Q: What does r2SCAN+D4 give for GaWCl6 in Pm?
A: The cell volume (16 atoms) is 426.9 Å³.

Q: What does r²SCAN give for Au2TaF3 in P1?
A: The unit cell volume (72 atoms) is 1147 Å³ and the volume per atom is 15.93 Å³.

Task: estimate the r2SCANh result for RaYZn7Sc15O32 in R3m.
Answer: unit cell volume (hexagonal axes) 2080 Å³ and number of formula units Z 3

Task: estimate the r²SCAN result for Cr2AlB2 in Cmmm.
Answer: volume of the unit cell (10 atoms) 93.90 Å³